{"compound": "CoAg", "space_group": "R-3m", "method": "EAM (force field)", "cell volume (hexagonal axes, Z = 3) [Å³]": 85.78}
{"compound": "Ti2CO", "space_group": "I41/amd", "method": "r2SCAN", "volume of the conventional unit cell (Z = 4) [Å³]": 159.5}
{"compound": "LiMgRhGa", "space_group": "F-43m", "method": "r2SCAN", "conventional cell volume [Å³]": 230.4, "number of atoms in the cell": 16}
{"compound": "LiMnO4", "space_group": "P21/c", "method": "r2SCAN+rVV10", "cell volume (24 atoms) [Å³]": 278.6}
{"compound": "RbLaO2", "space_group": "R3m", "method": "LDA", "unit cell volume (hexagonal axes, 12 atoms) [Å³]": 224.8}
{"compound": "PtCuAl", "space_group": "Imma", "method": "PET-OMAD-S (machine-learned potential)", "volume of the unit cell (Z = 4) [Å³]": 158.9}
{"compound": "Na3Sb3O8", "space_group": "P-3", "method": "r2SCAN", "conventional cell volume [Å³]": 216.3, "number of atoms in the cell": 14}
{"compound": "Na2UO4", "space_group": "I4/mmm", "method": "MACE-MPA-0 (machine-learned potential)", "unit cell volume [Å³]": 228.6, "number of atoms in the cell": 14, "volume per atom [Å³]": 16.33}